DFT results

Calculations on InAlPAs in P222_1 with r²SCAN0 yield a unit cell volume of 190.0 Å³, a number of formula units Z of 2 and a volume per atom of 23.75 Å³. With PET-OMat-S (machine-learned potential), we obtain for RuNiAl2 in P4/mmm a unit cell volume (Z = 1) of 51.12 Å³. Calculations on GaAl3As4 in P-4m2 with DFT (PBE) yield a unit cell volume of 188.8 Å³ and a number of atoms in the cell of 8. With r2SCAN meta-GGA, we obtain for Ta3Hf3GeSi2 in P-62m a unit cell volume (9 atoms) of 159.0 Å³ and a volume per atom of 17.67 Å³. Calculations on Lu3PdNi2 in P4/mmm with r2SCAN meta-GGA yield a unit cell volume (6 atoms) of 110.1 Å³ and a volume per atom of 18.34 Å³. Calculations on LuSbO4 in I4_1/a with optB86b-vdW yield a unit cell volume (24 atoms) of 292.6 Å³ and a volume per atom of 12.19 Å³. With r²SCAN+rVV10, we obtain for Ti2VMo2 in I4/mmm a unit cell volume of 154.5 Å³ and a number of atoms in the cell of 10. Calculations on Na4Bi3VSe8 in R-3m with r²SCAN+rVV10 yield a unit cell volume (hexagonal axes, Z = 3) of 1206 Å³. Calculations on MgHg3Te4 in P-43m with PET-OMat-S (machine-learned potential) yield a unit cell volume of 290.4 Å³ and a number of formula units Z of 1. With DFT (PBEsol), we obtain for CoBeB in Pmn2_1 a unit cell volume of 49.50 Å³ and a number of atoms in the cell of 6. With SevenNet-l3i5 (machine-learned potential), we obtain for NbMnP in Pnma a unit cell volume (Z = 4) of 159.0 Å³ and a volume per atom of 13.25 Å³. With r2SCAN meta-GGA, we obtain for Ni5Ga4Al in P4/mmm a unit cell volume of 118.8 Å³, a number of formula units Z of 1 and a volume per atom of 11.88 Å³. With r2SCAN meta-GGA, we obtain for LuMg2RuO6 in R3 a unit cell volume (hexagonal axes) of 332.4 Å³ and a number of formula units Z of 3. Calculations on PbSnNSb in P3m1 with PET-OMat-S (machine-learned potential) yield a unit cell volume (4 atoms) of 97.61 Å³. With r2SCAN meta-GGA, we obtain for K2PdBr4 in P4/mmm a unit cell volume (Z = 1) of 238.0 Å³. With DFT (PBEsol), we obtain for Tl2FeSnTe4 in I-42m a unit cell volume of 482.1 Å³, a number of formula units Z of 2 and a volume per atom of 30.13 Å³. Calculations on NaCu2SnF8 in Cmmm with r2SCAN meta-GGA yield a unit cell volume (24 atoms) of 318.0 Å³. With DFT (PBE), we obtain for CoCu2Al in P4/mmm a unit cell volume (Z = 1) of 47.86 Å³. Calculations on tetragonal SrHfO3 in I4/mcm with RPBE yield a unit cell volume (20 atoms) of 286.0 Å³ and a volume per atom of 14.30 Å³. With rev-vdW-DF2, we obtain for Rh2In5 in C2/m a unit cell volume of 288.0 Å³ and a number of atoms in the cell of 14. Calculations on Ge2O3 in R-3 with rev-vdW-DF2 yield a unit cell volume (hexagonal axes) of 410.3 Å³ and a number of formula units Z of 6. Calculations on Mg3Al in Pm-3m with DFT (PBE) yield a unit cell volume of 84.83 Å³ and a number of atoms in the cell of 4. Calculations on BaCu3Si2 in Cmcm with revTPSS yield a unit cell volume of 398.6 Å³ and a number of formula units Z of 4. Calculations on Ga2Al4AsSb5 in Pmm2 with MS-B86bl yield a unit cell volume of 344.9 Å³ and a number of formula units Z of 1.